First-principles data

| Formula | Space group | Functional | Result |
|---|---|---|---|
| YRuVO6 | P-1, no. 2 | r2SCAN | unit cell volume (Z = 2) 216.5 Å³ |
| CaPtAl | P4/nmm | OFR2 | unit cell volume 123.7 Å³; number of atoms in the cell 6; volume per atom 20.61 Å³ |
| AsSCl | P21/m | LDA | unit cell volume (Z = 2) 128.9 Å³ |
| B2 CuZr | - | PBEsol | unit cell volume (2 atoms) 33.57 Å³ |
| BaAl | I4/mmm, no. 139 | PET-OMAD-S (machine-learned potential) | unit cell volume (Z = 8) 522.8 Å³; volume per atom 32.68 Å³ |
| NdCr2B6 | Immm, no. 71 | PBE | unit cell volume (Z = 2) 170.1 Å³ |
| Lu2MoO6 | I-42m, no. 121 | PET-OMat-S (machine-learned potential) | unit cell volume (Z = 2) 243.9 Å³ |
| Cu2GaInS4 | I-4 | MACE-MPA-0+D3(BJ) (machine-learned potential) | unit cell volume 315.8 Å³; number of atoms in the cell 16 |
| MoRuSi | I4mm, no. 107 | AM05 | unit cell volume (Z = 2) 79.65 Å³ |
| ScBr2I | C2/m, no. 12 | HSE06+D3 | unit cell volume (16 atoms) 555.9 Å³ |
| MgCr(CO3)2 | P-1 | HSE06+D3 | unit cell volume (Z = 1) 96.00 Å³ |
| MgZnHgTe3 | Imm2 | r2SCAN | unit cell volume 390.3 Å³; number of atoms in the cell 12 |
| RhP4 | Immm, no. 71 | PBE+D3(BJ) | unit cell volume (10 atoms) 146.5 Å³ |
| Pb2ZnTeF4 | Pmn21, no. 31 | r2SCAN | unit cell volume 654.1 Å³; number of atoms in the cell 32 |
| NaSrHg2 | Fm-3m, no. 225 | PET-OMAD-S (machine-learned potential) | unit cell volume (Z = 4) 438.9 Å³; volume per atom 27.43 Å³ |
| Ba8P4SO | C2/m, no. 12 | r2SCAN | unit cell volume 978.8 Å³; number of formula units Z 2 |